At the DFT-r2SCAN level, BaCu4As2 (R-3m) shows a cell volume V (hexagonal axes) of 375.3 Å³ and a number of formula units Z of 3.

According to DFT (LDA), 3C-silicon carbide has a cell volume V of 80.59 Å³, a number of atoms in the cell of 8 and a volume per atom of 10.07 Å³.

According to SCAN, cubic cesium germanium bromide (Pm-3m) has a cell volume V (Z = 1) of 170.1 Å³.

At the r2SCAN+rVV10 level, K2SiP2 (Ibam) shows a cell volume V of 532.6 Å³ and a number of formula units Z of 4.

According to SCAN+rVV10, Mg2PtZn (Fm-3m) has a cell volume V (Z = 4) of 247.1 Å³.

At the PET-OMAD-S (machine-learned potential) level, C49 hafnium disilicide shows a cell volume V of 190.9 Å³ and a number of atoms in the cell of 12.

At the DFT-r2SCAN level, ThPb (P6322) shows a cell volume V of 509.3 Å³, a number of formula units Z of 8 and a volume per atom of 31.83 Å³.

According to r2SCAN+rVV10, Dy5Se7 (C2/m) has a cell volume V (24 atoms) of 609.6 Å³.

According to DFT-r2SCAN, La3YO6 (R-3) has a cell volume V (hexagonal axes, 60 atoms) of 1049 Å³.

According to DFT-r2SCAN, BaHo2PdO5 (P4/mbm) has a cell volume V of 245.3 Å³ and a number of formula units Z of 2.

At the DFT-HSE06 level, KCN5O2 (Cc) shows a cell volume V of 528.8 Å³ and a number of formula units Z of 4.

At the DFT-PBEsol level, Li2VWO4 (P-1) shows a cell volume V of 68.41 Å³ and a number of formula units Z of 1.

At the DFT-r2SCAN level, Rb2TlPdCl5 (Cmmm) shows a cell volume V of 1100 Å³ and a number of atoms in the cell of 36.

At the DFT-PBEsol level, Li2SrSnTe2Se2 (Fmm2) shows a cell volume V of 871.9 Å³ and a number of atoms in the cell of 32.

According to r2SCAN+rVV10, NiMnI2 (P3m1) has a cell volume V of 102.6 Å³, a number of atoms in the cell of 4 and a volume per atom of 25.65 Å³.

According to DFT-r2SCAN, Ti4TaIr5 (P4/mmm) has a cell volume V (Z = 1) of 150.5 Å³.